[r²SCAN] monoclinic sodium orthoniobate (C2/m, no. 12), 300 K: frequency at which the normalised accumulated lattice thermal conductivity for 100 nm crystallites reaches 50% = 71 cm^-1, frequency at which the normalised accumulated lattice thermal conductivity for 100 nm crystallites reaches 90% = 282 cm^-1